| Formula | Symmetry | Functional | Amount by which the random phase approximation underestimates the cohesive energy [eV/atom] |
|---|---|---|---|
| AlSrC₂ | R3̄m | derived from diffusion Monte Carlo on cohesion (with LDA's fixed nodes) and from the RPA on formation and cohesion (on r2SCAN's orbitals) | 0.31 |